Simulation summary

Formula; Space group; Method; Remark; Result
Cs2SiF6; Fm-3m; HSE06; -; calculated bandgap 9.3 eV
Fe3C-type Pd3Si; -; r2SCAN; -; phonon energy at which the cumulative resistivity at 77 K reaches 50% of its total 11 meV
Ru3La/Al2O3; -; r²SCAN with HSE06 band edges; "a learned potential made the glass; doubtful"; p-type Schottky barrier height 4.84 eV
Lu2GeO5; C2/c; r2SCAN; -; effective mass of holes in the c direction 1.4 m_0